According to DFT (r2SCAN), Ga1 La2 N3 [No. 15] has a calculated band-gap energy of 2.1 eV.
At the hybrid DFT (HSE06) level, As1 Sb2 Se2 [No. 12] shows a calculated band-gap energy of 0.3 eV.